[AM05] La2Fe4RhB4 (space group Fmmm): density of states within about 0.4 eV of the Fermi level = 0.746 states/eV per atom, spin polarisation near the Fermi level = -39.34 %, largest spin moment on one atom = 1.205 μB
[HSE06+SOC] InAs–InGaAs (In fraction 0.75) heterointerface on In0.75Al0.25As(001): electron barrier from the first layer into the second = 0.0278 eV, hole barrier from the first layer into the second = 0.0722 eV, theoretical first layer's gap = 0.316 eV, theoretical second layer's gap = 0.415 eV
[Boltzmann equation in r2SCAN] garnet-type Li3La3Te2O12, temperature: 300: mean width of the phonons, as a share of their frequency, at 300 K by the Boltzmann equation in r2SCAN = 1.69 %, share of the lattice thermal conductivity that is tunnelling between modes at 300 K by the Boltzmann equation in r2SCAN = 12.81 %
[r2SCAN+rVV10 and r2SCAN] Cu3TaTe2Se2 (space group Cmm2) (remark: signs depend on the cell's orientation): piezoelectric stress coefficient (e15) = 0.10 C/m², piezoelectric stress coefficient (e24) = -0.13 C/m², piezoelectric stress coefficient (e31) = 0.01 C/m², piezoelectric stress coefficient (e32) = -0.17 C/m², piezoelectric stress coefficient (e33) = -0.02 C/m²
[r2SCAN] largely disordered Ti3La on amorphous HfO2 (remark: a learned potential made the glass; this method failed its lab check): effective work function = 3.417 eV
[HISS] LaZrGe (space group I4/mmm): density of states within about 0.4 eV of the Fermi level = 1.000 states/eV per atom
[r2SCAN+U+rVV10] BaMnBr6 (space group C2/c): other spins edge below the valence band top = 0.15 eV, other spins edge above the conduction band bottom = 2.46 eV
[PET-OMAD-S (machine-learned potential)] Zr5Sn2C3 (space group R-3m): shear modulus (Hill average) = 84.28 GPa, Young's modulus (Hill average) = 208.5 GPa, elastic constant C11 = 244.9 GPa, elastic constant C12 = 79.53 GPa, elastic constant C13 = 75.52 GPa, elastic constant C33 = 239.9 GPa